First-principles data

## orthorhombic In$_{4}$BiP$_{3}$ (Amm2, No. 38)
r2SCAN+rVV10, harmonic results
lowest zone-centre optical mode frequency calculated with r2SCAN (negative if imaginary): 19 cm⁻¹
r2SCAN maximum zone-center phonon frequency without the nonanalytic correction: 306 cm⁻¹
lowest phonon frequency at cell-doubling wave vectors from r2SCAN (negative values denote imaginary modes): 19 cm⁻¹
softest unstable phonon frequency calculated with the r2SCAN functional (negative, or 0 if there is none): 0 cm⁻¹
maximum phonon energy ħω_max (r²SCAN): 322 cm⁻¹
average phonon frequency (r2SCAN): 171 cm⁻¹

## Hf4NbTe2 (I4/mmm)
r2SCAN+rVV10, harmonic results
lowest zone-centre optical mode frequency calculated with r2SCAN (negative if imaginary): 43 cm⁻¹
r2SCAN maximum zone-center phonon frequency without the nonanalytic correction: 192 cm⁻¹
lowest phonon frequency at cell-doubling wave vectors from r2SCAN (negative values denote imaginary modes): -59 cm⁻¹
softest unstable phonon frequency calculated with the r2SCAN functional (negative, or 0 if there is none): -59 cm⁻¹
maximum phonon energy ħω_max (r²SCAN): 207 cm⁻¹